We ran r²SCAN on orthorhombic Ni2MnS4 (Imma, no. 74) and found that its volume is 15.9 Å³ per atom.